Computed values

Calculations on tetragonal TiNi5Ge [P4/mmm] with r²SCAN yield a ratio of absorption cross-section to particle volume for a small sphere suspended in water at wavelengths of 400 to 700 nm of 11 μm²/μm³ and a ratio of absorption cross-section to particle volume for a small sphere suspended in water at wavelengths of 700 to 1350 nm of 2.1 μm²/μm³.
Calculations on tetragonal Sr2AgZn4Sn3 [P-4m2] with r²SCAN yield a ratio of absorption cross-section to particle volume for a small sphere suspended in water at wavelengths of 400 to 700 nm of 12 μm²/μm³ and a ratio of absorption cross-section to particle volume for a small sphere suspended in water at wavelengths of 700 to 1350 nm of 7.0 μm²/μm³.